{"compound": "paraguanajuatite (bismuth triselenide)", "method": "PET-MAD-S 1.6+D3(BJ) (machine-learned potential)", "unit cell volume (hexagonal axes) [Å³]": 431.8, "number of formula units Z": 3}
{"compound": "LaYS₂ (lanthanum yttrium sulfide)", "space_group": "R3̄m", "method": "PBEsol", "cell volume (hexagonal axes, 12 atoms) [Å³]": 267.6}
{"compound": "tantalum mononitride", "space_group": "P6̄2m", "method": "PET-MAD-S 1.6 (machine-learned potential)", "unit cell volume (6 atoms) [Å³]": 68.71, "volume per atom [Å³]": 11.45}
{"compound": "WRuIrCu", "space_group": "Pmmm", "method": "AM05", "cell volume V [Å³]": 54.04, "number of formula units Z": 1, "volume per atom [Å³]": 13.51}
{"compound": "GaSbO₃", "space_group": "R3m", "method": "PBEsol", "unit cell volume (hexagonal axes, Z = 3) [Å³]": 186.8, "volume per atom [Å³]": 12.46}
{"compound": "Cs₂W₃O₉(TeO₃)", "space_group": "P6₃", "method": "vdW-DF2", "volume of the conventional unit cell (Z = 2) [Å³]": 626.4}
{"compound": "ordered CuGa₀.₅Al₀.₅S₂", "space_group": "I4̄", "method": "r²SCAN", "unit cell volume [Å³]": 295.5, "number of atoms in the cell": 16}
{"compound": "barium hexafluoroantimonate", "space_group": "P1̄", "method": "r2SCAN+rVV10", "cell volume [Å³]": 207.9, "number of formula units Z": 1}
{"compound": "CuNi₂Ge₄O₁₂", "space_group": "P1̄", "method": "r2SCAN+U", "conventional cell volume [Å³]": 214.5, "number of atoms in the cell": 19}
{"compound": "CuVO₃ (copper vanadium oxide)", "space_group": "Pnma", "method": "r2SCAN+U", "unit cell volume (Z = 4) [Å³]": 253.2}
{"compound": "Na₂SCl₄IBr", "space_group": "I4", "method": "PBEsol", "cell volume V (18 atoms) [Å³]": 503.1}
{"compound": "SrEuRu4Al6", "space_group": "P6/mmm", "method": "MACE-MPA-0 (machine-learned potential)", "unit cell volume (12 atoms) [Å³]": 218.2}
{"compound": "Na₃ClF₂", "space_group": "P3̄m1", "method": "LDA", "cell volume V [Å³]": 86.04, "number of atoms in the cell": 6}
{"compound": "intermetallic FePtNi₃", "space_group": "Cm", "method": "EAM (force field)", "volume of the unit cell [Å³]": 116.9, "number of formula units Z": 2, "volume per atom [Å³]": 11.69}
{"compound": "intermetallic MgHfRhGa", "space_group": "F4̄3m", "method": "SevenNet-l3i5 (machine-learned potential)", "unit cell volume (Z = 4) [Å³]": 275.8}
{"compound": "palladium monogermanide", "space_group": "P6₃/mmc", "method": "RPBE", "remark": "doubtful: it relaxed to a cell whose proportions differ from the given one's by over 8%", "cell volume (4 atoms) [Å³]": 71.03}
{"compound": "YGe2", "space_group": "I41/amd", "method": "r²SCAN", "unit-cell volume (12 atoms) [Å³]": 259.6}
{"compound": "RbRhSe₂ (rubidium rhodium selenide)", "space_group": "R3m", "method": "PBEsol", "unit cell volume (hexagonal axes, 12 atoms) [Å³]": 281.8}
{"compound": "La2(CN2)3", "space_group": "C2/c", "method": "r²SCAN", "unit cell volume (44 atoms) [Å³]": 618.2}
{"compound": "NbSiO₄", "space_group": "P2", "method": "MACE-MPA-0 (machine-learned potential)", "unit-cell volume (Z = 3) [Å³]": 328.5}
{"compound": "Li₂PdO₂ (lithium palladium oxide)", "space_group": "Immm", "method": "PET-OMat-S (machine-learned potential)", "volume of the conventional unit cell (10 atoms) [Å³]": 106.5}
{"compound": "Au₇Sn₂C (gold tin carbide)", "space_group": "P4₂/mmc", "method": "r²SCAN", "unit cell volume [Å³]": 385.0, "number of formula units Z": 2, "volume per atom [Å³]": 19.25}
{"compound": "Sr2MgGe3", "space_group": "Pnma", "method": "r²SCAN", "unit-cell volume (24 atoms) [Å³]": 652.8, "volume per atom [Å³]": 27.20}
{"compound": "elemental tin", "space_group": "I4/mmm", "method": "PBEsol", "volume of the conventional unit cell [Å³]": 294.5, "number of atoms in the cell": 8}